Simulation summary

1. Si5O25P6 (space group R-3, No. 148), Cl_O, 18f (0.06, 0.21, 0.96): HSE06 (remark: further charges may be stable) (+/-) charge transition level above the VBM 4.42 eV, (+/-) charge transition level below the CBM 3.43 eV
2. GeSe2O6 (space group P21/c, No. 14), O_i: HSE06 (+/0) charge transition level above the VBM 0.36 eV, (+/0) charge transition level below the CBM 5.46 eV, (0/2-) charge transition level above the VBM 4.00 eV, (0/2-) charge transition level below the CBM 1.82 eV